Calculated properties

r2SCAN run on Sc4MgNi2Pd2 (I4/mmm) finished: unit-cell volume = 312.5 Å³, number of formula units Z = 2
PET-OMat-S (machine-learned potential) run on ordered Ga0.5In0.5N (P4/mmm) finished: unit-cell volume (4 atoms) = 46.44 Å³
PET-OMat-S+D3(BJ) (machine-learned potential) run on Y2HoCs3Se6 (C2/m) finished: unit-cell volume (24 atoms) = 758.4 Å³, volume per atom = 31.60 Å³
PBEsol run on Ag5BrI4 (I4/mmm) finished: unit-cell volume (20 atoms) = 521.6 Å³
PBEsol run on Ti5CrRh4 (P4/mmm) finished: unit-cell volume = 142.0 Å³, number of atoms in the cell = 10
PBEsol run on MgLi2SiTe4 (I-42m) finished: unit-cell volume (Z = 2) = 475.8 Å³, volume per atom = 29.74 Å³
PBEsol run on Hf3Nb2N5 (R-3m) finished: unit-cell volume (hexagonal axes, 30 atoms) = 329.4 Å³, volume per atom = 10.98 Å³
GFN1-xTB (tight binding) run on Ga4As3Sb (Cm) finished: unit-cell volume = 404.5 Å³, number of formula units Z = 2
r2SCAN run on Zr2Ir2PbBi (P-4m2) finished: unit-cell volume (Z = 1) = 134.0 Å³
SevenNet-l3i5 (machine-learned potential) run on Ir2Ni (Immm) finished: unit-cell volume = 80.59 Å³, number of formula units Z = 2
r2SCAN run on NaAg7(P2O7)4 (C2) finished: unit-cell volume (88 atoms) = 1113 Å³, volume per atom = 12.65 Å³
r2SCAN run on Cd2Sn2P3Sb (C2) finished: unit-cell volume = 441.9 Å³, number of formula units Z = 2